First-principles data

Formula	Symmetry	System	Functional	Result
AgTaS3	Pnma	-	HSE06	computed band gap 1.4 eV
La4GeSeS2	P2/m	-	r2SCAN+rVV10	elastic modulus c46 23.9 GPa
TaVIr2O8	Immm	-	PBEsol	electronic density of states near the Fermi level (within about 0.4 eV) 0.396 states/eV per atom; spin polarization near the Fermi level 29.00 %; Voigt–Reuss–Hill shear modulus 93.39 GPa; Hill-averaged Young's modulus 251.2 GPa; highest spin moment of any atom 0.850 Bohr magnetons; VRH Poisson's ratio 0.345
calcite-type aluminum orthoborate (10-14)	-	outermost layer O, subsurface AlBO	r2SCAN	change in distance of the outermost O atoms from the slab midplane on relaxation -0.01 Å
CsI4	P21/c	-	r2SCAN+rVV10	∂Eg/∂p -95.4 meV/GPa; computed band gap volume deformation potential 1.08 eV; computed derivative of the smallest direct gap with respect to ln V 0.73 eV; bulk modulus 11.3 GPa
BaAg3Sn2	C2/m	-	r2SCAN	average Ba Bader charge 1.28 e; average Ag Bader charge -0.28 e; average Sn Bader charge -0.22 e
Ag2AsS2	C2/m	-	r2SCAN	average Bader volume of Ag 21.3 Å³; average Bader volume of As 20.7 Å³; average Bader volume of S 25.3 Å³
SrLaRh	R-3m	-	r2SCAN+rVV10	DOS at the Fermi level 0.46 per eV per atom
CaRhPtAl5	Imm2	-	r2SCAN	bandgap calculated with spin–orbit coupling (SOC) 0.00 eV
SrLa3Ti4O12	P1	-	r2SCAN+U	B/G 2.12; P-wave velocity VP 6.79 km/s; transverse acoustic velocity 3.65 km/s; average elastic wave velocity vm 4.08 km/s; ΘD 524 K; κ_min 1.5 W/(m K)
ordered HfTa0.5Nb0.5Si0.75Ge0.25	C2	-	r2SCAN	mass density 10.99 g cm⁻³; mean distance to the closest neighbouring atom 2.726 Å; unit-cell edge length a 5.410 Å; unit cell dimension b 14.64 Å; c-axis lattice parameter 5.410 Å; β (conventional cell) 91.17 °
2H-aluminum nitride	-	nearest-neighbor Be_Al–Ca_Al pair	r2SCAN	complex binding energy ((Be_Al–Ca_Al)^{0} from Be_Al^{0} + Ca_Al^{0}, energy cost of separating the pair) 0.53 eV; complex binding energy ((Be_Al–Ca_Al)^{-1} from Be_Al^{-1} + Ca_Al^{0}, energy cost of separating the pair) 0.60 eV; complex binding energy ((Be_Al–Ca_Al)^{-2} from Be_Al^{-1} + Ca_Al^{-1}, energy cost of separating the pair) -0.42 eV